Task: estimate the HSE06 hybrid DFT result for hexagonal ordered Al$_{1.5}$Ga$_{0.5}$YN$_3$ (P$\bar{6}$m2, no. 187) (remark: doubtful: it includes the strain energy of another functional's geometry).
Answer: E$_f$ -1.0 eV atom⁻¹

Q: What does r2SCAN meta-GGA give for orthorhombic N$_2$TaU (Pnma, no. 62)?
A: The E$_f$ is -1.5 eV atom⁻¹.

Q: What does r2SCAN meta-GGA give for orthorhombic NSnZr$_3$ (Cmcm, no. 63)?
A: The E$_f$ is -1.1 eV atom⁻¹.

Q: What does r2SCAN meta-GGA give for TiPd6Ag (P4/mmm)?
A: The E$_f$ is -0.4 eV atom⁻¹.

Task: estimate the HSE06 hybrid DFT result for trigonal Se$_2$Sn (P$\bar{3}$m1, no. 164).
Answer: E$_f$ -0.4 eV atom⁻¹
In experiments on it, the formation enthalpy is -124.7 kJ/mol (298 K).

Q: What does r2SCAN meta-GGA give for NbMnCo2 (Fm-3m)?
A: The E$_f$ is -0.2 eV atom⁻¹.

Q: What does SOGGA give for monoclinic CdPb$_2$S$_2$Se$_2$Sn (Pm, no. 6) (3/3 SL)?
A: The E$_f$ is -0.5 eV atom⁻¹.

Task: estimate the r2SCAN meta-GGA result for hexagonal LaO$_2$Rb (P6$_3$/mmc, no. 194).
Answer: E$_f$ -2.8 eV atom⁻¹